Simulation summary

formula & method & remark & bond length (mean) [Å] & formation energy [eV per atom] \\
\hline
a-SiCaBOx (Si:Ca:B = 63:25:12) & r2SCAN+rVV10 & a learned potential made the glass & 1.861 & -3.026 \\
a-Sr-B-Al-Si-O-N (cation ratio Sr:B:Al:Si = 31:28:23:18, N/(N+O) = 0.42) & r2SCAN+rVV10 & a learned potential made the glass & 2.104 & -2.258 \\